Computed values

Sn2GeSSe5 in Cm, #8 by r2SCAN+D3(BJ) → unit cell volume (Z = 2) 445.1 Å³, volume per atom 24.73 Å³
MgCdZr6 in Cmmm by PBEsol → unit cell volume 341.7 Å³, number of atoms in the cell 16, volume per atom 21.36 Å³
NiCoSi4 in P4/mmm, #123 by PBE → unit cell volume 77.90 Å³, number of atoms in the cell 6
defect chalcopyrite In2ZnTe4 by HSE06 → unit cell volume (14 atoms) 481.7 Å³, volume per atom 34.41 Å³
PaPtRbSe3 in Cmcm, #63 by r2SCAN+rVV10 → unit cell volume (Z = 4) 637.9 Å³
VHfTaC3 in P-3m1 by r2SCAN → unit cell volume (12 atoms) 129.9 Å³, volume per atom 10.82 Å³
GaAl2In3Sb6 in P31m, #157 by PBE0-1/3 → volume of the conventional unit cell 379.6 Å³, number of formula units Z 1, volume per atom 31.63 Å³
AlScO3 in R32, #155 by LDA → unit cell volume (hexagonal axes, Z = 6) 293.6 Å³